Q: What does r²SCAN with HSE06 band edges give for crystalline TiN on amorphous ZrO2 with 7 O/nm² between them (remark: a learned potential made the glass; doubtful)?
A: The hole injection barrier is 2.879 eV.

Task: estimate the r²SCAN with HSE06 band edges result for a film of Fe3Ca on a-HfO2 (remark: a learned potential made the glass; doubtful).
Answer: hole injection barrier 4.51 eV

Q: What does r²SCAN with HSE06 band edges give for a film of PbTi on a-HfO2 (remark: a learned potential made the glass; doubtful)?
A: The hole injection barrier is 4.13 eV.

Task: estimate the r²SCAN with HSE06 band edges result for a film of Ir on a-HfSiO4 (remark: a learned potential made the glass; doubtful).
Answer: hole injection barrier 3.61 eV

Q: What does r²SCAN with HSE06 band edges give for a film of WZr on a-Al2O3 (remark: a learned potential made the glass; doubtful)?
A: The hole injection barrier is 4.66 eV.

Q: What does r²SCAN with HSE06 band edges give for a film of W3Re on a-HfSiO4 (remark: a learned potential made the glass; doubtful)?
A: The hole injection barrier is 4.444 eV.

Q: What does r²SCAN with HSE06 band edges give for PbTl on amorphous Al2O3 (remark: a learned potential made the glass; doubtful)?
A: The hole injection barrier is 4.481 eV.

Q: What does r²SCAN+rVV10 with HSE06 band edges give for YRh2(100) (Fd-3m)/Bi2GeTe4(0001) (R-3m) (remark: this method failed a lab check: a barrier's change between two metals on one substrate)?
A: The hole injection barrier is 0.350 eV.

Q: What does r²SCAN with HSE06 band edges give for crystalline HfNbN2 on amorphous ZrO2 (remark: a learned potential made the glass; doubtful)?
A: The hole injection barrier is 4.313 eV.

Q: What does r²SCAN with hybrid band edges give for GaN covered by a-Hf0.7Ta0.3O1.84N0.2 (remark: a learned potential made the glass)?
A: The hole injection barrier is 0.796 eV.

Q: What does r²SCAN with HSE06 band edges give for a film of crystalline Pd3Pt on a-Al2O3, with 7 interfacial O atoms per nm² (remark: a learned potential made the glass; doubtful)?
A: The hole injection barrier is 1.574 eV.

Q: What does r²SCAN with HSE06 band edges give for a film of crystalline Mo3YN4 on a-ZrO2, with 4.5 interfacial O atoms per nm² (remark: a learned potential made the glass; doubtful)?
A: The hole injection barrier is 3.329 eV.

Task: estimate the r²SCAN with HSE06 band edges result for a film of PdW on a-SiO2 (remark: a learned potential made the glass; doubtful).
Answer: hole injection barrier 4.77 eV

Q: What does r²SCAN with HSE06 band edges give for a film of Mo3Al on a-ZrO2 (remark: a learned potential made the glass; doubtful)?
A: The hole injection barrier is 3.97 eV.

Q: What does r²SCAN with HSE06 band edges give for crystalline TaTi on amorphous HfO2 with 7 O/nm² between them (remark: a learned potential made the glass; doubtful)?
A: The hole injection barrier is 4.458 eV.

Task: estimate the r²SCAN with hybrid band edges result for GaN covered by a-Si0.7Ca0.3O1.7 (remark: a learned potential made the glass).
Answer: hole injection barrier 2.02 eV

Q: What does r²SCAN with HSE06 band edges give for crystalline Hf3TaC4 on amorphous HfO2 with 2 O/nm² between them (remark: a learned potential made the glass; doubtful)?
A: The hole injection barrier is 3.024 eV.

Q: What does r²SCAN with hybrid band edges give for amorphous Mg0.6Al0.4O0.73N0.31 on GaN (remark: a learned potential made the glass)?
A: The hole injection barrier is 0.291 eV.

Task: estimate the r²SCAN with HSE06 band edges result for a film of MoOs on a-HfO2 (remark: a learned potential made the glass; doubtful).
Answer: hole injection barrier 3.842 eV

Q: What does r²SCAN with HSE06 band edges give for Al3Ru on amorphous SiO2 (remark: a learned potential made the glass; doubtful)?
A: The hole injection barrier is 5.352 eV.

Task: estimate the r²SCAN+rVV10 with HSE06 band edges result for monolayer PbI2 in contact with Os(0001) (remark: the sheet didn't stay whole; this method failed a lab check: a barrier's change between two contacts, against spectra).
Answer: hole injection barrier 2.082 eV

Q: What does r²SCAN+rVV10 with HSE06 band edges give for monolayer BiOCl in contact with Ta(100) (remark: this method failed a lab check: a barrier's change between two contacts, against spectra)?
A: The hole injection barrier is 4.17 eV.

Task: estimate the r²SCAN with HSE06 band edges result for a film of FeIr on a-Al2O3 (remark: a learned potential made the glass; doubtful).
Answer: hole injection barrier 3.57 eV

Q: What does r²SCAN with HSE06 band edges give for a film of LaRu on a-HfO2 (remark: a learned potential made the glass; doubtful)?
A: The hole injection barrier is 4.59 eV.